Calculated properties

formula	space group	functional	theoretical electronic band gap [eV]
CaHOBr	P6₃mc	DFT-LDA	4.18
TaCo4Al3	I4/mmm	r2SCAN meta-GGA	0.00